DFT results

crystal & symmetry & system & method & cubic anharmonic force as a percentage of the harmonic force at classical thermal displacements & four-phonon percentage of the total scattering rate of heat-carrying phonons & tunnelling contribution as a percentage of thermal conductivity \\
\hline
Ca3Zr2SnN6 & C2/m & at 300 K & DFT-r2SCAN & 13 & 7 & 7 \\
FeNaO₈Se₂ & C2/m & at 300 K & r2SCAN+U & 16 & 23 & 19 \\
FeLiMnO₄ & Imma & at 600 K & r2SCAN+U & 21 & 8 & 7 \\
GaP₃Sr₃ & Cmce & at 300 K & r2SCAN+rVV10 & 19 & 5 & 9 \\
MgTe (magnesium telluride) & R3̄m & at 300 K & r2SCAN+rVV10 & 21 & 14 & 1 \\
jervisite (NaO₆ScSi₂) & - & at 300 K & DFT-r2SCAN & 14 & 12 & 12 \\
GaInS₃ & P6₁ & at 300 K & DFT-r2SCAN & 18 & 7 & 5 \\
Al₂GeLa₂S₈ & Cmc2₁ & at 300 K & DFT-r2SCAN & 17 & 5 & 10 \\